Simulation summary

Q: What does HISS+SOC give for CdS (P3m1) (on the lattice of HgS)?
A: The theoretical band gap is 2.52 eV.
Experiment gives unstrained CdS (P63mc) a band gap of 2.4 eV (295 K).